{"compound": "Si3O4", "space_group": "Pbam", "method": "r²SCAN", "unit cell volume [Å³]": 139.8, "number of formula units Z": 2, "volume per atom [Å³]": 9.986}
{"compound": "NaLi3N4", "space_group": "Cmmm", "method": "r²SCAN", "unit cell volume [Å³]": 172.5, "number of atoms in the cell": 16, "volume per atom [Å³]": 10.78}
{"compound": "NiRh2Zn3", "space_group": "P-3m1", "method": "r2SCAN+rVV10", "unit cell volume [Å³]": 151.6, "number of formula units Z": 2, "volume per atom [Å³]": 12.63}
{"compound": "C10H17Cl3CuN4O", "space_group": "P-1", "method": "r2SCAN+rVV10", "unit cell volume [Å³]": 763.9, "number of formula units Z": 2}